Computed values

- Zr6CoIn2 (P-62m): r²SCAN cell volume V 194.0 Å³, number of atoms in the cell 9
- CdInAlSe4 (I-4): r2SCANh cell volume V (Z = 2) 390.7 Å³, volume per atom 27.91 Å³
- CrOsRu4Ta6 (No. 71): HSE cell volume V (Z = 2) 370.2 Å³
- Ta2MoRu8Ni (P3m1): PET-OMat-S (machine-learned potential) cell volume V 177.8 Å³, number of formula units Z 1
- K2SnTe3 (Cmce): r2SCAN+rVV10 cell volume V (Z = 8) 1715 Å³
- Sc2Se2SnTe2 (No. 44): PET-MAD-S 1.6 (machine-learned potential) cell volume V 396.8 Å³, number of atoms in the cell 14, volume per atom 28.34 Å³
- GeSb8Se14Sn (No. 10): rev-vdW-DF2 cell volume V 638.2 Å³, number of formula units Z 1
- NiPPd5 (No. 123): r²SCAN cell volume V 102.0 Å³, number of formula units Z 1
- RuRh2Ga3 (P4/mmm): PET-MAD-S 1.6 (machine-learned potential) cell volume V 80.93 Å³, number of atoms in the cell 6, volume per atom 13.49 Å³
- NiAgAl2 (R3m): PET-OMat-S (machine-learned potential) cell volume V (hexagonal axes) 180.0 Å³, number of formula units Z 3
- TiTaAuC (R3m): r²SCAN cell volume V (hexagonal axes, 12 atoms) 171.8 Å³, volume per atom 14.32 Å³
- dicalcium nitride (Ca2N) (No. 166): r²SCAN cell volume V (hexagonal axes, Z = 3) 216.6 Å³
- As2BaCdCs2 (No. 5): HSE cell volume V (Z = 8) 1907 Å³
- vanadium pentoxide (V2O5) (No. 199): r²SCAN cell volume V (28 atoms) 811.4 Å³, volume per atom 28.98 Å³
- Hg7As6O18 (R32): r²SCAN cell volume V (hexagonal axes) 1431 Å³, number of atoms in the cell 93
- Sb6SSe4Te4 (Cm): PET-MAD-S 1.6+D3(BJ) (machine-learned potential) cell volume V (30 atoms) 882.8 Å³
- LiPSr (No. 187): HSEsol cell volume V (Z = 1) 65.46 Å³
- zincblende SiSn: GFN1-xTB (tight binding) cell volume V 219.7 Å³, number of formula units Z 4
- InGaAl2P4 (P-42m): r²SCAN cell volume V 172.9 Å³, number of atoms in the cell 8
- gold (Au): LDA cell volume V (4 atoms) 66.10 Å³
- NbTaC2 (R-3m): LDA cell volume V (hexagonal axes) 129.0 Å³, number of atoms in the cell 12
- Pb2HgO2IBr (Cm): r2SCAN+rVV10 cell volume V (Z = 2) 341.5 Å³
- F6RhZn (No. 148): r²SCAN cell volume V (hexagonal axes) 293.3 Å³, number of atoms in the cell 24
- AlGaIn2Sb4 (No. 115): GGA-PBEsol cell volume V 253.4 Å³, number of atoms in the cell 8